We ran HISS on Sr2PtZn3Ga4 (P-4m2, No. 115) and found that its theoretical band gap is 0.00 eV. When LiScAuGa (F-43m) is calculated with TASK, the theoretical band gap is 0.75 eV. When Sc3InO6 (R3, No. 146) (lattice fixed to that of Sc3VO6) is calculated with WC, the theoretical band gap is 4.26 eV. We ran DFT-r2SCAN on TaNbO4 (Pc) and found that its theoretical band gap is 0.36 eV. We ran DFT-HSE06 on MnCoAl (P4/nmm) and found that its theoretical band gap is 0.00 eV. We ran DD-RSH-CAM on As4SeS3Cl4 (Cm, No. 8) and found that its theoretical band gap is 2.36 eV. We ran DFT-HSE06 on K2TlCuF6 (Fm-3m, No. 225) and found that its theoretical band gap is 0.76 eV. We ran r²SCAN+SOC on Sr4Mg5La (P4/mmm) and found that its theoretical band gap is 0.00 eV. We ran DFT-HSE06 on Ba5Cr3O12F (P63, No. 173) and found that its theoretical band gap is 2.39 eV. We ran DFT-HSE06 on a Ti8Ta6Al(10-11) slab (R-3, No. 148) (slab thickness = 11.8 Å) and found that its theoretical band gap is 0.00 eV. When Ba2CuIn3 (Cm, No. 8) is calculated with DFT-r2SCAN, the theoretical band gap is 0.00 eV. When Na2(NH3)2B12H12 (P-3m1, No. 164) is calculated with DFT-HSE06, the theoretical band gap is 6.57 eV.